First-principles data

PBEsol gives a neutral gallium monovacancy (site 1 of 5) in Y$_2$PdGa$_7$ (space group P4mm, no. 99) (30-atom simulation cell) a density of states within about 0.4 eV of the Fermi level of 0.339 states/eV per atom.
r2SCAN gives Pd2AuZn3 (space group P4/mmm) an electrons per atom (filled shells, Pd 4d) of 9.6, a band centre from the Fermi level (filled shells, Pd 4d) of -3.37 eV, an electrons per atom (filled shells, Au 5d) of 9.8, a band centre from the Fermi level (filled shells, Au 5d) of -5.15 eV, an electrons per atom (filled shells, Zn 3d) of 10 and a band centre from the Fermi level (filled shells, Zn 3d) of -7.64 eV.
r2SCAN predicts that Cu$_5$Au (space group Cmmm, no. 65) has an interband ε2 (0.5 eV) of 54, an interband ε2 (0.75 eV) of 17, an interband ε2 (1 eV) of 6.4, an interband ε2 (1.25 eV) of 3.0, an interband ε2 (1.5 eV) of 1.7 and an interband ε2 (2 eV) of 8.4.
PBEsol gives AgRhCuSi (space group F-43m, no. 216) a lowest optical phonon at the zone centre (negative if imaginary) of 144.3 cm⁻¹.